Computed values

- TlBeInF4 [P21/m]: r2SCAN hole mass (along b) 0.27 m_e, hole mass (at 5° from c) 1.4 m_e, hole mass (at 5° from the normal to the bc plane) 4.8 m_e
- V4Fe4Ir5 [I4/m]: r2SCAN volume 13.4 Å³/atom
- Nb2CuTe4 [P3m1, #156]: r2SCAN+rVV10 width of hyperbolic range 0.00 eV, mean interband ε2 from 800 to 2500 nm 3.3
- MoMg2SrN4 [Pmn21, #31], at T = 300 K: r2SCAN lattice thermal conductivity within one 100 nm grain (a) 5.7 W/(m K), lattice thermal conductivity within one 100 nm grain (b) 3.1 W/(m K), lattice thermal conductivity within one 100 nm grain (c) 4.5 W/(m K)
- AuBa2O2Br [R-3m, #166]: PBEsol formation energy -2.09 eV/atom
- Rb2GeS3 [C2/m]: r2SCAN+rVV10 shifted to the HSE06 gap refractive index at long wavelengths 1.94, electronic permittivity 3.78, refractive index at 589 nm 2.01, birefringence at long wavelengths 0.107, birefringence at 589 nm 0.124, Abbe number 21
- V5C2 [C2/c, #15]: r2SCAN field gradient Vzz (C) 0.92 ×10²¹ V/m², field gradient's asymmetry (C) 0.41
- zinc-blende CdTe, +3% strain along the [001] axis, no transverse cell relaxation: PBEsol energy relative to the unstrained cell 4.329 meV/atom, uniaxial stress, positive in tension 1.526 GPa